DFT results

* Ti5B6 [Cmmm]: r²SCAN isobaric heat capacity at 300 K 190 J/(mol K), specific heat c at T = 300 K 0.627 kJ/(kg K), electronic specific heat Cel 3 J/(mol K)
* V3AuN [Pm-3m, cubic]: r²SCAN energy above the convex hull 0.0 meV/atom, cohesion energy 5.17 eV atom⁻¹, D(EF) 0.72 per eV per atom, bare Sommerfeld coefficient 8.55 mJ/(mol K²), volumetric mass density 9.48 g/cm³, formation energy E_f calculated with spin–orbit coupling (SOC) -0.750 eV atom⁻¹
* BiSc3Te2 [Cmcm, orthorhombic]: r2SCAN+rVV10, harmonic ω_upper/ω_lower of the lowest phonon gap (r2SCAN, 1 if none) 1.27, r2SCAN ZPE 26.4 meV/atom, S_vib(298 K, r2SCAN) 223.8 J/(mol K)
* LiPaIr [P4/nmm]: r²SCAN energy above the convex hull 0.0 meV/atom, cohesion energy 5.73 eV atom⁻¹, D(EF) 0.49 per eV per atom, bare Sommerfeld coefficient 3.45 mJ/(mol K²), volumetric mass density 12.33 g/cm³, formation energy E_f calculated with spin–orbit coupling (SOC) -0.719 eV atom⁻¹